First-principles data

r2SCAN meta-GGA run on TiTa3Co2 (Fmm2) finished: first-neighbor distance r(Co–Co) = 2.50 Å, Ta–Co nearest-neighbor distance = 2.57 Å, Ti–Co nearest-neighbor distance = 2.57 Å
r2SCAN meta-GGA run on MoMnSb (F-43m) finished: Mn–Sb nearest-neighbor distance = 2.55 Å, Mo–Mn nearest-neighbor distance = 2.55 Å